Ba2Zn3In5 [P-4m2]
functional: DFT-r2SCAN
average net Bader charge per Ba atom: 1.23 e
average net Bader charge per Zn atom: -0.32 e
average net Bader charge per In atom: -0.30 e

BaSr4Fe5O15 [Cmmm]
functional: r2SCAN+U
average net Bader charge per Ba atom: 1.57 e
average net Bader charge per Sr atom: 1.64 e
average net Bader charge per Fe atom: 1.96 e
average net Bader charge per O atom: -1.19 e